Calculated properties

intermetallic La2Cu15Ag2 (R-3m) by r²SCAN => Im ε_inter at ħω = 3 eV 11, Im ε_inter at ħω = 5 eV 5.3
intermetallic HfNi2Pt (P4/mmm) by r²SCAN => Im ε_inter at ħω = 0.5 eV 0.21, Im ε_inter at ħω = 0.75 eV 1.5, Im ε_inter at ħω = 1 eV 11, Im ε_inter at ħω = 1.25 eV 24, Im ε_inter at ħω = 1.5 eV 39, Im ε_inter at ħω = 2 eV 38
intermetallic Sc3NbNi8 (R3m) by r²SCAN => Im ε_inter at ħω = 0.5 eV 113, Im ε_inter at ħω = 0.75 eV 69, Im ε_inter at ħω = 1 eV 49, Im ε_inter at ħω = 1.25 eV 49, Im ε_inter at ħω = 1.5 eV 52, Im ε_inter at ħω = 2 eV 22
intermetallic Y3NiRh2In3 (P-62m) by r²SCAN => Im ε_inter at ħω = 3 eV 12, Im ε_inter at ħω = 5 eV 7.1